Calculated properties

formula  symmetry  theory  result
Ag5 In2 La1  P1  r2SCAN  density 8.86 g/cm³; energy above competing phases 13 meV/atom; cohesive energy 3.13 eV/atom; states at Fermi level 0.42 per eV per atom
B2 Ga1 Sb3  P3m1  PET-OMAD-S (machine-learned potential)  elastic constant C44 32.51 GPa; Poisson's ratio (Hill average) 0.282; Vickers hardness (empirical estimate) 5.950 GPa; longitudinal speed of sound in a polycrystal 4.641 km/s; transverse speed of sound in a polycrystal 2.555 km/s; elastic Debye temperature 307.6 K